DFT results

## Sn2GeO6 (space group P42/mnm), temperature: 300
Boltzmann equation in PET-MAD, on a structure that the potential relaxed and DFT didn't results
off-diagonal fraction κ_OD/κ_L at 300 K (phonon Boltzmann transport, MLFF): 1.39 %
relative contribution of four-phonon processes to the scattering of heat-carrying modes at 300 K, from the Boltzmann transport equation with a machine-learned potential: 3.2 %
phonon MFP at 50% of cumulative κ_L at 300 K from the Boltzmann transport equation with an MLIP: 67.4 nm
BTE-calculated a-axis lattice thermal conductivity κ_L at T = 300 K using a machine learning potential (MLP): 27.22 W/(m K)
BTE-calculated LTC along the b axis at 300 K using a machine-learning force field (MLFF): 27.22 W/(m K)
c-axis lattice thermal conductivity at 300 K from the Boltzmann transport equation with a machine-learned potential: 29.97 W/(m K)

## Mg2AlNbO6 (space group R3), temperature: 300
Boltzmann equation in PET-MAD, on a structure that the potential relaxed and DFT didn't results
off-diagonal fraction κ_OD/κ_L at 300 K (phonon Boltzmann transport, MLFF): 5.00 %
relative contribution of four-phonon processes to the scattering of heat-carrying modes at 300 K, from the Boltzmann transport equation with a machine-learned potential: 3.0 %
phonon MFP at 50% of cumulative κ_L at 300 K from the Boltzmann transport equation with an MLIP: 37.6 nm
BTE-calculated a-axis lattice thermal conductivity κ_L at T = 300 K using a machine learning potential (MLP): 8.80 W/(m K)
BTE-calculated LTC along the b axis at 300 K using a machine-learning force field (MLFF): 8.80 W/(m K)
c-axis lattice thermal conductivity at 300 K from the Boltzmann transport equation with a machine-learned potential: 8.14 W/(m K)

## Ca2Sb2O5 (space group Pnma), temperature: 300
Boltzmann equation in PET-MAD, on a structure that the potential relaxed and DFT didn't results
off-diagonal fraction κ_OD/κ_L at 300 K (phonon Boltzmann transport, MLFF): 12.02 %
relative contribution of four-phonon processes to the scattering of heat-carrying modes at 300 K, from the Boltzmann transport equation with a machine-learned potential: 4.5 %
phonon MFP at 50% of cumulative κ_L at 300 K from the Boltzmann transport equation with an MLIP: 22.3 nm
BTE-calculated a-axis lattice thermal conductivity κ_L at T = 300 K using a machine learning potential (MLP): 1.43 W/(m K)
BTE-calculated LTC along the b axis at 300 K using a machine-learning force field (MLFF): 3.32 W/(m K)
c-axis lattice thermal conductivity at 300 K from the Boltzmann transport equation with a machine-learned potential: 4.38 W/(m K)

## AgRbSe (space group P63/mmc), temperature: 300
Boltzmann equation in PET-MAD, on a structure that the potential relaxed and DFT didn't results
off-diagonal fraction κ_OD/κ_L at 300 K (phonon Boltzmann transport, MLFF): 6.00 %
relative contribution of four-phonon processes to the scattering of heat-carrying modes at 300 K, from the Boltzmann transport equation with a machine-learned potential: 24.0 %
phonon MFP at 50% of cumulative κ_L at 300 K from the Boltzmann transport equation with an MLIP: 14.1 nm
BTE-calculated a-axis lattice thermal conductivity κ_L at T = 300 K using a machine learning potential (MLP): 1.61 W/(m K)
BTE-calculated LTC along the b axis at 300 K using a machine-learning force field (MLFF): 1.61 W/(m K)
c-axis lattice thermal conductivity at 300 K from the Boltzmann transport equation with a machine-learned potential: 0.85 W/(m K)